Calculated properties

Crystal	Symmetry	Method	Result
tetragonal lutetium niobate	I4$_1$/amd, tetragonal	WC	conventional cell volume 334.8 Å³; number of atoms in the cell 24
cubic zinc telluride	-	PBEsol	conventional cell volume 223.6 Å³; number of atoms in the cell 8
cubic PbCr$_4$S$_8$	F$\bar{4}$3m, cubic	r2SCAN	conventional cell volume 1070 Å³; number of formula units Z 4
rhombohedral HgCd$_4$S$_5$	R3m, rhombohedral	r2SCAN+rVV10	conventional cell volume (hexagonal axes) 754.2 Å³; number of formula units Z 3
tetragonal HfTiNi$_6$	P4/mmm, tetragonal	r2SCAN	conventional cell volume 96.00 Å³; number of formula units Z 1; volume per atom 12.00 Å³
MnTi2N3	Cm	r2SCAN	conventional cell volume 241.9 Å³; number of atoms in the cell 24
tetragonal AgGa$_2$SbSe$_2$	I$\bar{4}$m2, tetragonal	PBEsol	conventional cell volume (12 atoms) 311.3 Å³
rhombohedral SbBN$_2$	R3m, rhombohedral	vdW-DF-C09	conventional cell volume (hexagonal axes, 12 atoms) 131.0 Å³
tetragonal Ag$_2$AlBS$_4$	I$\bar{4}$, tetragonal	MACE-MPA-0 (machine-learned potential)	conventional cell volume (16 atoms) 304.4 Å³; volume per atom 19.02 Å³
trigonal SrRuNiO$_6$	P312, trigonal	MACE-MPA-0 (machine-learned potential)	conventional cell volume (9 atoms) 124.2 Å³; volume per atom 13.80 Å³
In2AlP3	I-4m2	r2SCAN	conventional cell volume (Z = 2) 285.7 Å³
Ag2F3	R-3c	r2SCAN	conventional cell volume (hexagonal axes, 30 atoms) 457.8 Å³